DFT results

Si2CGe (R3m) by PET-MAD-S 1.6 (machine-learned potential) → unit cell volume (hexagonal axes) 364.5 Å³, number of atoms in the cell 24
SnMgLa (Pnma, No. 62) by DFT-r2SCAN → unit cell volume 340.6 Å³, number of atoms in the cell 12
Au2O3 (Fdd2) by r2SCAN+rVV10 → unit cell volume (Z = 8) 518.8 Å³
MnGaF5 (C2/c) by r2SCAN+rVV10 → unit cell volume 350.8 Å³, number of atoms in the cell 28
2H-AlAuO2 (P63/mmc, No. 194) by DFT-PBEsol → unit cell volume 88.54 Å³, number of atoms in the cell 8
Sc3Ni2AuSiSb2 (P3m1) by DFT-r2SCAN → unit cell volume 170.9 Å³, number of atoms in the cell 9, volume per atom 18.99 Å³
AlNiCuHf (P63mc, No. 186) by AM05 → unit cell volume (8 atoms) 114.9 Å³
CsO3Cl (R3m) by DFT-PBE → unit cell volume (hexagonal axes, Z = 3) 323.3 Å³, volume per atom 21.55 Å³